Simulation summary

1. Li₃VSe₂S₂ [Cmm2, orthorhombic]: hybrid DFT (HSE06) computed direct band gap 2.93 eV, computed SOC-corrected band gap 2.59 eV
2. CsLiS [P4/nmm, tetragonal]: hybrid DFT (HSE06) computed direct band gap 3.45 eV, computed SOC-corrected band gap 3.41 eV